1. In4Se5 (space group C2): r²SCAN+rVV10 unit-cell volume 496.3 Å³, number of atoms in the cell 18, volume per atom 27.57 Å³
2. Ti3As3Te (space group I-43m): PBEsol unit-cell volume (Z = 8) 1062 Å³, volume per atom 18.97 Å³
3. ZnCu2Ge (space group Fm-3m): LDA unit-cell volume (16 atoms) 204.6 Å³, volume per atom 12.79 Å³
4. Al2STe2 (space group Imm2): PET-OMAD-S (machine-learned potential) unit-cell volume (10 atoms) 281.5 Å³